Compound & measured & Theory & Debye temp. [K] \\
\hline
rock-salt EuTe & Debye temperature = 134 K (NaCl type, 298 K, diffraction, X-ray Debye-Waller factors) & HSE06+D3 & 200 \\